DFT results

NaGaTe2 in P-4m2 by WC → median energy of the optical transitions 3.929 eV
VSrSbO6 in P-1, P-1 site ordering, fraction of unlike pairs = 67% by DFT-PBEsol → median energy of the optical transitions 5.882 eV, energy relative to the Cm order -3.450 meV/atom
HfBi2CaO6 in R3, at a pressure of 8 GPa by HSE06+BSE → median energy of the optical transitions 6.344 eV
Ga2SiSe in I-42d, +4.5% [100]/[001] shear strain by DFT-r2SCAN → median energy of the optical transitions 3.928 eV, energy relative to the unstrained cell 6.939 meV/atom, shear stress 2.143 GPa
Cd3S2Se in Cc by r2SCAN+rVV10 → median energy of the optical transitions 5.834 eV
RbKCu2C4 in P-4m2, 1 + 1 superlattice by DFT-HSE06 → median energy of the optical transitions 7.109 eV
ordered Hf0.5Zr0.5SiC2 in P3m1, biaxially strained by +1.5% in the (0001) plane by DFT-r2SCAN → median energy of the optical transitions 4.435 eV, energy relative to the unstrained cell 5.876 meV/atom, mean in-plane stress, positive in tension 4.698 GPa
MoLa2O6 in I-42m, at a pressure of 6 GPa by DFT-PBEsol → median energy of the optical transitions 7.699 eV
CFN in I4mm, at a pressure of 2 GPa by rev-vdW-DF2 → median energy of the optical transitions 8.759 eV
γ-Si3N4 by DFT-r2SCAN → median energy of the optical transitions 11.09 eV
ordered YSc0.5Al0.5N2 in I-4m2 by DFT-PBEsol → median energy of the optical transitions 4.099 eV
FeYb2H6 in Fm-3m by DFT-PBEsol → median energy of the optical transitions 6.689 eV, Poisson's ratio (Hill average) 0.206, longitudinal speed of sound in a polycrystal 4.058 km/s, transverse speed of sound in a polycrystal 2.470 km/s, elastic Debye temperature 395.4 K
YSeH in P-6m2 by HSE06+BSE → median energy of the optical transitions 4.904 eV
RhRb3H6 in Fm-3m, at a pressure of 3 GPa by AK13 → median energy of the optical transitions 9.849 eV
TaBiBa2O6 in R-3 by revTPSS → median energy of the optical transitions 6.473 eV